Within r2SCAN+rVV10 with HSE06 band edges, V_Se in monoclinic CaCdSn₂Se₄ in P2/m (Wyckoff site 2m, x = 0.26, y = 0, z = 0.76) is found to have a double donor level (+/2+) above Ev of 0.27 eV, a double donor level (+/2+) below Ec of 0.00 eV, a donor level (0/+) above Ev of 0.27 eV and a donor level (0/+) below Ec of 0.00 eV.